| Crystal | System | Functional | Remark | Result |
|---|---|---|---|---|
| lead occupying germanium or silicon sites at the interface of silicon grown on (001)-oriented Si₀.₇₅Ge₀.₂₅ | 2D concentration of 0.83×10¹⁴ atoms per cm² | r2SCAN | the alloy is an ordered stand-in | ΔE_seg (Si₀.₇₅Ge₀.₂₅ bulk → interface) -0.02 eV; energy change on moving the impurity from bulk silicon to the interface -0.03 eV; change in the band-edge discontinuities (silicon minus Si₀.₇₅Ge₀.₂₅) 0.00 eV |
| Ga in place of Ge at the interface of GeO2 on Ge(001) | 1.55×10¹⁴ per cm² | HSE06 | an idealized interface; this method failed its lab check | energy change on moving the impurity from bulk germanium to the interface -0.22 eV |
| Sn in place of Si at the interface of WSi2(110) on Si(001) | 1.12×10¹⁴ per cm² | HSE06 | an idealized interface; the same calculation in r2SCAN failed its lab check | energy change on moving the impurity from bulk silicon to the interface -0.49 eV; ΔE_seg (WSi₂ bulk → interface) -2.20 eV; partition energy ΔE_part (WSi₂ − Si) 1.71 eV; change in electron barrier height upon doping -0.04 eV |
| tin sitting on germanium or silicon sites where the SiO₂ layer meets the underlying Si₀.₇₅Ge₀.₂₅(001) | 2D concentration of 0.83×10¹⁴ atoms per cm² | r2SCAN | an idealized interface; this method failed its lab check | ΔE_seg (Si₀.₇₅Ge₀.₂₅ bulk → interface) -0.10 eV; dopant-induced potential step at the SiO₂/Si₀.₇₅Ge₀.₂₅ interface (positive when SiO₂ bands rise relative to Si₀.₇₅Ge₀.₂₅) -0.01 eV |